silicon tetrahydride (C2/c, no. 15) by r2SCAN0 (remark: doubtful: the result may owe much to the strain of another method's geometry) => optical reflectance for 589 nm light 4.396 %, refractive index at 589 nm 1.531, refractive index at 193 nm 1.706